First-principles data

formula; symmetry; theory; result
tetragonal WIrGe3; P-4c2; r2SCAN+rVV10; unit cell volume (20 atoms) 324.8 Å³
rhombohedral TaNbCN; R-3m; DFT-PBEsol; "unit-cell volume (hexagonal axes) 260.0 Å³; number of formula units Z 6"
A15 Zr3Au; -; rev-vdW-DF2; "volume of the unit cell 164.8 Å³; number of atoms in the cell 8; volume per atom 20.60 Å³"
NbV8Mo; C2/m; DFT-r2SCAN; conventional cell volume (20 atoms) 279.2 Å³